{"compound": "Fm-3m CaF2(110) on Cmc21 SrBi2Ta2O9(100), fit 2", "method": "r2SCAN+rVV10", "minimum atom–atom distance between film and substrate [angstrom]": 2.21}
{"compound": "Ir (100)/BaZrO3 (100) junction, coincidence cell 2", "method": "r2SCAN+rVV10", "minimum atom–atom distance between film and substrate [angstrom]": 2.09, "interface dipole [eV]": 1.76}
{"compound": "Ti2GaC (0001)/BiOI (001) junction", "method": "r2SCAN+rVV10", "minimum atom–atom distance between film and substrate [angstrom]": 2.70}
{"compound": "In2O3 (100)/PrN (100) junction", "method": "r2SCAN+rVV10", "minimum atom–atom distance between film and substrate [angstrom]": 2.08}